ZnPdPt2O6 (Cmmm, no. 65) / r2SCAN + spin-orbit coupling (remark: The undoped crystal's own electrons and holes change the coefficient by 10 μV/K or more up to 10¹⁹ per cm³ at 900 K, and the second set's often at heavier doping and lower temperature too. Those values hang on the gap, and on giving electrons and holes the same relaxation time. r2SCAN usually makes a gap too narrow. HSE06 gives these bands a gap of 2.18 eV) / undoped thermopower S at 600 K with relaxation time inversely proportional to the DOS 584 μV K⁻¹ / undoped thermopower S at 900 K with relaxation time inversely proportional to the DOS 454 μV K⁻¹
BaSr2CaSb2O (I4mm, no. 107) / HSE06 + spin-orbit coupling / undoped thermopower S at 600 K with relaxation time inversely proportional to the DOS -696 μV K⁻¹ / undoped thermopower S at 900 K with relaxation time inversely proportional to the DOS -501 μV K⁻¹
PdSe2 (C2/c, no. 15) / r2SCAN + spin-orbit coupling (remark: The undoped crystal's own electrons and holes change the coefficient by 10 μV/K or more up to 10¹⁹ per cm³ at 300 K, up to 10²⁰ at 600 K and up to 10²¹ at 900 K, and the second set's often at heavier doping and lower temperature too. Those values, of which some even have their sign reversed, hang on the gap, and on giving electrons and holes the same relaxation time. r2SCAN usually makes a gap too narrow. HSE06 gives these bands a gap of 0.71 eV) / undoped thermopower S at room temperature with relaxation time inversely proportional to the DOS -240 μV K⁻¹ / undoped thermopower S at 600 K with relaxation time inversely proportional to the DOS -175 μV K⁻¹ / undoped thermopower S at 900 K with relaxation time inversely proportional to the DOS -137 μV K⁻¹
Ga2SiTe (I-42d, no. 122) / r2SCAN + spin-orbit coupling (remark: The undoped crystal's own electrons and holes change the coefficient by 10 μV/K or more up to 10¹⁸ per cm³ at 900 K, and the second set's often at heavier doping and lower temperature too. Those values hang on the gap, and on giving electrons and holes the same relaxation time. r2SCAN usually makes a gap too narrow. HSE06 gives these bands a gap of 1.28 eV) / undoped thermopower S at 600 K with relaxation time inversely proportional to the DOS 510 μV K⁻¹ / undoped thermopower S at 900 K with relaxation time inversely proportional to the DOS 300 μV K⁻¹
InSnSe3 (P-1, no. 2) / HSE06 + spin-orbit coupling / undoped thermopower S at room temperature with relaxation time inversely proportional to the DOS 14 μV K⁻¹ / undoped thermopower S at 600 K with relaxation time inversely proportional to the DOS 14 μV K⁻¹ / undoped thermopower S at 900 K with relaxation time inversely proportional to the DOS 11 μV K⁻¹
Mg2C3 (C2/m, no. 12) / r2SCAN + spin-orbit coupling / undoped thermopower S at 900 K with relaxation time inversely proportional to the DOS -902 μV K⁻¹
Al2BiSb (I-42d, no. 122) / r2SCAN + spin-orbit coupling (remark: The undoped crystal's own electrons and holes change the coefficient by 10 μV/K or more up to 10¹⁸ per cm³ at 900 K, and the second set's often at heavier doping and lower temperature too. Those values hang on the gap, and on giving electrons and holes the same relaxation time. r2SCAN usually makes a gap too narrow. HSE06 gives these bands a gap of 0.86 eV) / undoped thermopower S at 600 K with relaxation time inversely proportional to the DOS -575 μV K⁻¹ / undoped thermopower S at 900 K with relaxation time inversely proportional to the DOS -315 μV K⁻¹
NbO2 (P21/c, no. 14) / r2SCAN + spin-orbit coupling (remark: The undoped crystal's own electrons and holes change the coefficient by 10 μV/K or more up to 10¹⁸ per cm³ at 300 K, up to 10²⁰ at 600 K and up to 10²¹ at 900 K, and the second set's often at heavier doping and lower temperature too. Those values, of which some even have their sign reversed, hang on the gap, and on giving electrons and holes the same relaxation time. r2SCAN usually makes a gap too narrow. HSE06 gives these bands a gap of 0.99 eV) / undoped thermopower S at room temperature with relaxation time inversely proportional to the DOS -366 μV K⁻¹ / undoped thermopower S at 600 K with relaxation time inversely proportional to the DOS -272 μV K⁻¹ / undoped thermopower S at 900 K with relaxation time inversely proportional to the DOS -174 μV K⁻¹
NiO2 (R-3m, no. 166) / r2SCAN+U + spin-orbit coupling (remark: The undoped crystal's own electrons and holes change the coefficient by 10 μV/K or more up to 10¹⁸ per cm³ at 900 K, and the second set's often at heavier doping and lower temperature too. Those values hang on the gap, and on giving electrons and holes the same relaxation time. HSE06 gives these bands a gap of 2.56 eV) / undoped thermopower S at 900 K with relaxation time inversely proportional to the DOS -744 μV K⁻¹
Bi4GeTe6S (P-3m1) / r2SCAN + spin-orbit coupling (remark: The undoped crystal's own electrons and holes change the coefficient by 10 μV/K or more up to 10¹⁹ per cm³ at 300 K, up to 10²⁰ at 600 K and up to 10²⁰ at 900 K, and the second set's often at heavier doping and lower temperature too. Those values, of which some even have their sign reversed, hang on the gap, and on giving electrons and holes the same relaxation time. r2SCAN can close a real gap. HSE06 gives these bands a gap of 0.06 eV) / undoped thermopower S at 600 K with relaxation time inversely proportional to the DOS -55 μV K⁻¹ / undoped thermopower S at 900 K with relaxation time inversely proportional to the DOS -61 μV K⁻¹
SmCuPb (P63mc, no. 186) / DFT-HSE06 / undoped thermopower S at room temperature with relaxation time inversely proportional to the DOS 16 μV K⁻¹ / undoped thermopower S at 600 K with relaxation time inversely proportional to the DOS 44 μV K⁻¹ / undoped thermopower S at 900 K with relaxation time inversely proportional to the DOS 55 μV K⁻¹
Na2ZnGe (Cmcm, no. 63) / r2SCAN + spin-orbit coupling (remark: The undoped crystal's own electrons and holes change the coefficient by 10 μV/K or more up to 10²⁰ per cm³ at 300 K, up to 10²⁰ at 600 K and up to 10²⁰ at 900 K, and the second set's often at heavier doping and lower temperature too. Those values, of which some even have their sign reversed, hang on the overlap, and on giving electrons and holes the same relaxation time. r2SCAN can close a real gap. HSE06 gives these bands no gap) / undoped thermopower S at room temperature with relaxation time inversely proportional to the DOS 14 μV K⁻¹ / undoped thermopower S at 600 K with relaxation time inversely proportional to the DOS 10 μV K⁻¹ / undoped thermopower S at 900 K with relaxation time inversely proportional to the DOS -5 μV K⁻¹